optB86b-vdW gives hexagonal V6BaO11 (space group P6_3/mmc) a total magnetic moment per formula unit of 1.25 μB.
r2SCAN gives orthorhombic In5Cu3La2 (space group Ibam) a net magnetic moment of 0.00 μB per formula unit.
N12 gives rhombohedral MnCaF6 (space group R-3m) (remark: another spin order may be lower) a total spin moment of 3.00 μB/formula unit.
r2SCAN predicts that L12 Ni3Fe (space group Pm-3m) has a magnetic moment of 5.3 μB per formula unit.
LDA predicts that cubic NiFe3O (space group Pm-3m) (remark: another spin order may be lower) has a net magnetic moment of 7.24 μB per formula unit.
r2SCAN+rVV10 gives trigonal B6OS6 (space group P-3m1) a net magnetic moment of 0.00 μB/formula unit.
LAK predicts that tetragonal CsNi2Se2 (space group I4/mmm) has a net moment m per formula unit of 2.93 Bohr magnetons.
HSE03 gives NiP2SnSe6 (space group C2) (remark: another spin order may be lower) a total spin moment per formula unit of 2.0 μB.